Calculated properties

r²SCAN gives tetragonal CeTiGe (P4/nmm, No. 129) a principal EFG component Vzz at the Ti site of -0.37 ×10²¹ V/m², an EFG asymmetry (Ti) of 0.00, a magnitude of CQ(Ti) of 2.21 MHz, a highest Ti NQR frequency of 0.475 MHz, a principal EFG component Vzz at the Ge site of 2.16 ×10²¹ V/m² and an EFG asymmetry (Ge) of 0.00.

r²SCAN predicts that tetragonal ZrTaNb2 (P4/mmm, No. 123) has a principal EFG component Vzz at the Zr site of -4.46 ×10²¹ V/m², an EFG asymmetry (Zr) of 0.00, a magnitude of CQ(Zr) of 19.0 MHz, a highest Zr NQR frequency of 5.69 MHz, a principal EFG component Vzz at the Ta site of 10.3 ×10²¹ V/m² and an EFG asymmetry (Ta) of 0.00.

r²SCAN predicts that orthorhombic RbSnH3 (Pnma, No. 62) has a principal EFG component Vzz at the Rb site of -0.95 ×10²¹ V/m², an EFG asymmetry (Rb) of 0.39, a magnitude of CQ(Rb) of 3.08 MHz, a highest Rb NQR frequency of 1.58 MHz, a principal EFG component Vzz at the Sn site of -24.1 ×10²¹ V/m² and an EFG asymmetry (Sn) of 0.07.

r²SCAN gives hexagonal La3NiSn (P6_3/mmc, No. 194) a principal EFG component Vzz at the La site of 4.17 ×10²¹ V/m², an EFG asymmetry (La) of 0.84, a magnitude of CQ(La) of 20.8 MHz, a highest La NQR frequency of 4.12 MHz, a principal EFG component Vzz at the Ni site of -1.44 ×10²¹ V/m² and an EFG asymmetry (Ni) of 0.00.

r²SCAN gives Sc5Bi3S (P63/mcm) a principal EFG component Vzz at the Bi site of 25.0 ×10²¹ V/m², an EFG asymmetry (Bi) of 0.10, a magnitude of CQ(Bi) of 255 MHz, a highest Bi NQR frequency of 42.5 MHz, a principal EFG component Vzz at the S site of -2.49 ×10²¹ V/m² and an EFG asymmetry (S) of 0.00.

r²SCAN gives tetragonal Hf3ZrPt2 (P4mm, No. 99) a principal EFG component Vzz at the Zr site of 3.78 ×10²¹ V/m², an EFG asymmetry (Zr) of 0.00, a magnitude of CQ(Zr) of 16.1 MHz and a highest Zr NQR frequency of 4.83 MHz.

r²SCAN predicts that tetragonal Ti2NiIrCu2Al2 (P-4m2, No. 115) has a principal EFG component Vzz at the Al site of 0.30 ×10²¹ V/m², an EFG asymmetry (Al) of 0.85, a magnitude of CQ(Al) of 1.05 MHz and a highest Al NQR frequency of 0.286 MHz.

r²SCAN predicts that CaMg3In2 (C2/m) has a principal EFG component Vzz at the Ca site of 0.97 ×10²¹ V/m², an EFG asymmetry (Ca) of 0.07, a magnitude of CQ(Ca) of 0.961 MHz and a highest Ca NQR frequency of 0.206 MHz.

r²SCAN gives Ti6MnCo5 (Immm) a principal EFG component Vzz at the Mn site of -0.22 ×10²¹ V/m², an EFG asymmetry (Mn) of 0.07, a magnitude of CQ(Mn) of 1.75 MHz and a highest Mn NQR frequency of 0.524 MHz.

r²SCAN gives tetragonal Mn2PtGa (P4/mmm, No. 123) a principal EFG component Vzz at the Mn site of -2.89 ×10²¹ V/m², an EFG asymmetry (Mn) of 0.76, a magnitude of CQ(Mn) of 23.1 MHz, a highest Mn NQR frequency of 6.35 MHz, a principal EFG component Vzz at the Ga site of -2.95 ×10²¹ V/m² and an EFG asymmetry (Ga) of 0.00.

r²SCAN gives monoclinic AgBiO(SeO4) (C2/c, No. 15) a principal EFG component Vzz at the Ag site of -15.0 ×10²¹ V/m², an EFG asymmetry (Ag) of 0.42, a principal EFG component Vzz at the Bi site of -77.9 ×10²¹ V/m², an EFG asymmetry (Bi) of 0.09, a magnitude of CQ(Bi) of 795 MHz and a highest Bi NQR frequency of 132 MHz.

r²SCAN predicts that tetragonal Sc2Rh5GaB2 (P4/mbm, No. 127) has a principal EFG component Vzz at the Sc site of -1.95 ×10²¹ V/m², an EFG asymmetry (Sc) of 0.30, a magnitude of CQ(Sc) of 10.3 MHz, a highest Sc NQR frequency of 2.20 MHz, a principal EFG component Vzz at the Ga site of 5.39 ×10²¹ V/m² and an EFG asymmetry (Ga) of 0.00.

r²SCAN predicts that V8C2N (C2/m) has a principal EFG component Vzz at the C site of 1.20 ×10²¹ V/m², an EFG asymmetry (C) of 0.72, a principal EFG component Vzz at the N site of -1.31 ×10²¹ V/m², an EFG asymmetry (N) of 0.24, a magnitude of CQ(N) of 0.650 MHz and a highest N NQR frequency of 0.526 MHz.

r²SCAN+rVV10 predicts that rhombohedral Cs8OI3Br3 (R-3m, No. 166) has a principal EFG component Vzz at the O site of 0.048 ×10²¹ V/m², an EFG asymmetry (O) of 0.00, a magnitude of CQ(O) of 0.030 MHz, a highest O NQR frequency of 0.009 MHz, a principal EFG component Vzz at the I site of 3.35 ×10²¹ V/m² and an EFG asymmetry (I) of 0.36.

r²SCAN gives orthorhombic BaSi (Pnma, No. 62) a principal EFG component Vzz at the Ba site of -8.69 ×10²¹ V/m², an EFG asymmetry (Ba) of 0.80, a magnitude of CQ(Ba) of 49.6 MHz, a highest Ba NQR frequency of 27.3 MHz, a principal EFG component Vzz at the Si site of -3.10 ×10²¹ V/m² and an EFG asymmetry (Si) of 0.98.

r²SCAN+rVV10 gives SrCa2SnBr8 (P2/m) a principal EFG component Vzz at the Sr site of -1.08 ×10²¹ V/m², an EFG asymmetry (Sr) of 0.73, a magnitude of CQ(Sr) of 7.96 MHz, a highest Sr NQR frequency of 1.27 MHz, a principal EFG component Vzz at the Ca site of -0.67 ×10²¹ V/m² and an EFG asymmetry (Ca) of 0.94.

r²SCAN predicts that trigonal Ta3Fe8Al (P3m1, No. 156) has a principal EFG component Vzz at the Al site of -0.04 ×10²¹ V/m², an EFG asymmetry (Al) of 0.00, a magnitude of CQ(Al) of 0.159 MHz and a highest Al NQR frequency of 0.048 MHz.

r²SCAN predicts that orthorhombic CsTiON (Pca2_1, No. 29) has a principal EFG component Vzz at the N site of 0.91 ×10²¹ V/m², an EFG asymmetry (N) of 0.44, a magnitude of CQ(N) of 0.450 MHz and a highest N NQR frequency of 0.387 MHz.

r²SCAN gives tetragonal TaV4Mn5 (P4/mmm, No. 123) a principal EFG component Vzz at the Ta site of -3.19 ×10²¹ V/m², an EFG asymmetry (Ta) of 0.00, a magnitude of CQ(Ta) of 244 MHz and a highest Ta NQR frequency of 52.3 MHz.

r²SCAN predicts that orthorhombic ScMnGe (Pnma, No. 62) has a principal EFG component Vzz at the Sc site of 0.74 ×10²¹ V/m², an EFG asymmetry (Sc) of 0.24, a magnitude of CQ(Sc) of 3.93 MHz, a highest Sc NQR frequency of 0.837 MHz, a principal EFG component Vzz at the Mn site of 1.31 ×10²¹ V/m² and an EFG asymmetry (Mn) of 0.86.

r²SCAN predicts that orthorhombic Sc2Ag3Sn3 (Pmmm, No. 47) has a principal EFG component Vzz at the Sc site of 0.88 ×10²¹ V/m², an EFG asymmetry (Sc) of 0.12, a magnitude of CQ(Sc) of 4.68 MHz and a highest Sc NQR frequency of 1.00 MHz.

r²SCAN gives cubic YHfCo4 (F-43m, No. 216) a principal EFG component Vzz at the Y site of 0.00 ×10²¹ V/m², a principal EFG component Vzz at the Hf site of 0.00 ×10²¹ V/m², a principal EFG component Vzz at the Co site of -4.54 ×10²¹ V/m², an EFG asymmetry (Co) of 0.00, a magnitude of CQ(Co) of 46.1 MHz and a highest Co NQR frequency of 9.88 MHz.

r²SCAN+U gives CaFe2Sb2(PO4)6 (R-3) a principal EFG component Vzz at the Sb site of 0.78 ×10²¹ V/m², an EFG asymmetry (Sb) of 0.00, a magnitude of CQ(Sb) of 10.2 MHz, a highest Sb NQR frequency of 3.06 MHz, a principal EFG component Vzz at the P site of -3.40 ×10²¹ V/m² and an EFG asymmetry (P) of 0.76.

r²SCAN predicts that tetragonal Y2AgGa9 (P4/mmm, No. 123) has a principal EFG component Vzz at the Y site of 0.47 ×10²¹ V/m², an EFG asymmetry (Y) of 0.00, a principal EFG component Vzz at the Ag site of 1.06 ×10²¹ V/m² and an EFG asymmetry (Ag) of 0.00.

r²SCAN predicts that BaMg2PtGa (I4mm) has a principal EFG component Vzz at the Ba site of 8.54 ×10²¹ V/m², an EFG asymmetry (Ba) of 0.00, a magnitude of CQ(Ba) of 48.7 MHz, a highest Ba NQR frequency of 24.4 MHz, a principal EFG component Vzz at the Mg site of -0.93 ×10²¹ V/m² and an EFG asymmetry (Mg) of 0.23.

r²SCAN predicts that YNbAsO (P4/nmm) has a principal EFG component Vzz at the As site of -2.68 ×10²¹ V/m², an EFG asymmetry (As) of 0.00, a magnitude of CQ(As) of 20.1 MHz, a highest As NQR frequency of 10.1 MHz, a principal EFG component Vzz at the O site of 1.07 ×10²¹ V/m² and an EFG asymmetry (O) of 0.00.

r²SCAN predicts that triclinic ThV2O7·2H2O (P-1, No. 2) has a principal EFG component Vzz at the Th site of -26.5 ×10²¹ V/m², an EFG asymmetry (Th) of 0.69, a magnitude of CQ(Th) of 1996 MHz and a highest Th NQR frequency of 556 MHz.

r²SCAN+rVV10 gives monoclinic Ca5P2 (C2/c, No. 15) a principal EFG component Vzz at the P site of -1.97 ×10²¹ V/m² and an EFG asymmetry (P) of 0.75.

r²SCAN+rVV10 predicts that orthorhombic Ba2FeSe3 (Pnma, No. 62) has a principal EFG component Vzz at the Fe site of -13.2 ×10²¹ V/m² and an EFG asymmetry (Fe) of 0.09.

r²SCAN predicts that rhombohedral ZrTi2Ni9 (R3m, No. 160) has a principal EFG component Vzz at the Zr site of -2.00 ×10²¹ V/m², an EFG asymmetry (Zr) of 0.00, a magnitude of CQ(Zr) of 8.52 MHz and a highest Zr NQR frequency of 2.55 MHz.

r²SCAN gives hexagonal Ta4InC2As (P-6m2, No. 187) a principal EFG component Vzz at the As site of -0.66 ×10²¹ V/m², an EFG asymmetry (As) of 0.00, a magnitude of CQ(As) of 4.99 MHz and a highest As NQR frequency of 2.50 MHz.

r²SCAN+rVV10 gives monoclinic NiSe2Br (C2/m, No. 12) a principal EFG component Vzz at the Ni site of -0.86 ×10²¹ V/m², an EFG asymmetry (Ni) of 0.24, a magnitude of CQ(Ni) of 3.36 MHz, a highest Ni NQR frequency of 1.69 MHz, a principal EFG component Vzz at the Br site of 40.8 ×10²¹ V/m² and an EFG asymmetry (Br) of 0.34.